DFT results

CoCuAl2 (Fm-3m) was studied in PBEsol, where its elastic constant C44 equals 120.4 GPa, its unscreened plasma energy averaged over polarisation directions equals 6.208 eV, its ρ0λ averaged over transport directions equals 7.896 10⁻¹⁶ Ω m², its ν (Hill average) equals 0.310, its longitudinal acoustic velocity (polycrystalline average) equals 6.473 km/s and its transverse sound velocity vt of the polycrystalline aggregate equals 3.394 km/s. Within MACE-MPA-0 (machine-learned potential), tetragonal Ba3HfO9Pb2 (P4/mmm, #123) is found to have an elastic constant C44 of 57.70 GPa, a ν (Hill average) of 0.266, a longitudinal acoustic velocity (polycrystalline average) of 5.056 km/s, a transverse sound velocity vt of the polycrystalline aggregate of 2.855 km/s and a Debye temperature from elastic constants of 376.2 K.